DFT results

crystal & space group & system & method & relative change in the (10-10) interplanar spacing [%] \\
\hline
Cd3Mg2S4Se & R3m & +0.75% isotropic strain within the (10-10) plane & HSE06 hybrid DFT & -0.761 \\